According to r2SCAN+rVV10 with HSE06 band edges, a film of MnTe(0001) [P63/mmc] on Sc2O2S(0001) [P63/mmc] has a valence band offset Ev(MnTe) − Ev(Sc2O2S) of 0.36 eV and a conduction band offset Ec(MnTe) − Ec(Sc2O2S) of -1.82 eV.
According to r2SCAN, KGdW2O8 [C2/c] (at 600 K) has a lattice thermal conductivity along the a axis of 1.4 W/(m K), a LTC along the b-axis of 1.2 W/(m K) and a lattice thermal conductivity along [001] of 1.9 W/(m K).
At the r2SCAN level, LaFeGa3 [No. 221] shows a Vzz(La) of -0.34 ×10²¹ V/m², an asymmetry parameter of the electric field gradient at La of 0.00, an absolute value of the nuclear quadrupole coupling constant of lanthanum of 1.69 MHz, a highest nuclear quadrupole resonance frequency of lanthanum of 0.362 MHz, a Vzz(Fe) of 0.88 ×10²¹ V/m² and an asymmetry parameter of the electric field gradient at Fe of 0.00.
At the HSEsol level, Mg4Cd8Zn4Te15S [No. 1] shows a ΔHf of -0.7 eV atom⁻¹.